First-principles data

Compound & Space group & System & Theory & Conduction band minimum below the vacuum level [eV] \\
\hline
Ba3SrCa2Te6 & C2/m & (512) surface, ending in BaCaTe2 (out of Ba3SrCa2Te6) over Ba2Ca2Te4 (out of Ba3SrCa2Te6) and Ba3SrCa2Te6, from the bulk band edges & r2SCAN+rVV10 & 2.7 \\
Y$_{3}$Si$_{6}$N$_{11}$(100) & P4bm & N-terminated, with Si beneath, from the bulk band edges & DFT (r2SCAN) & 1.7 \\
ZnGa$_{2}$SiAs$_{4}$(110) & I$\bar{4}$2m & Ga$_{2}$As$_{2}$-terminated, with ZnSiAs$_{2}$ beneath, from the bulk band edges & hybrid DFT (HSE06) & 3.7 \\
CaAg$_{2}$ZrF$_{8}$(112) & I$\bar{4}$ & F-terminated, with F and F beneath, from the bulk band edges & DFT (r2SCAN) & 3.6 \\